DFT-r2SCAN predicts that recoil-free γ-ray resonance absorption by tin-119 in Ag5Sn3 (Cmcm, #63) has a mean isomer shift δ with respect to CaSnO3 or SnO2 of 2.55 mm/s.
DFT-r2SCAN gives recoil-free γ-ray resonance absorption by tin-119 in La3Ni2Sn4 (C2/m, #12) a mean isomer shift δ with respect to CaSnO3 or SnO2 of 1.86 mm/s.